First-principles data

## Lu<sub>2</sub>Au (space group Pnma)
DFT (r2SCAN) results
orbital-resolved DOS at E<sub>F</sub> for Lu 5d (eV⁻¹ per Lu atom): 0.61
orbital-resolved DOS at E<sub>F</sub> for Lu 4f (eV⁻¹ per Lu atom): 0.002
orbital-resolved DOS at E<sub>F</sub> for Au 5d (eV⁻¹ per Au atom): 0.051

## MnInPaO6 (space group P312)
r²SCAN+U results
E above hull: 69 meV atom⁻¹
density: 7.46 g cm⁻³
spin-orbit-corrected formation energy per atom: -2.648 eV/atom

## Rb<sub>2</sub>AgNbS<sub>4</sub> (space group Fddd), vacancy on the Nb sublattice (V<sub>Nb</sub>), Δμ at the growth limit of lowest defect ΔH<sub>f</sub>
r²SCAN+rVV10 with HSE06 band edges results
remark: further charges may be stable
formation energy at the VBM for charge state -4: 13.90 eV

## Sc<sub>2</sub>HfAs<sub>2</sub> (space group P4/mbm)
DFT (r2SCAN) results
reflectivity for light of wavelength 450 nm: 40 %
reflectivity for light of wavelength 550 nm: 45 %
reflectivity for light of wavelength 633 nm: 45 %
reflectivity for light of wavelength 650 nm: 45 %

## CaAu<sub>4</sub>Ag<sub>2</sub>(101) surface (space group I4/mmm), 4.3 Å thick layer
DFT (PBEsol) results
surface energy per unit area: 1.1 J/m²

## MgOsO<sub>4</sub> (space group Cmmm)
DFT (r2SCAN) results
cell volume per atom: 11 Å^3/atom

## Eu<sub>3</sub>Cu<sub>2</sub>Zn<sub>2</sub>P<sub>4</sub>(0001) surface (space group P-3m1), Zn termination above P
DFT (r2SCAN) results
Eu magnetic moment (topmost sites, within atomic spheres): 6.79 μB

## In<sub>2</sub>PBi (space group P3m1)
hybrid DFT (HSE06) results
remark: doubtful: it includes the strain energy of another functional's geometry
ΔE<sub>f</sub>: -0.1 eV/atom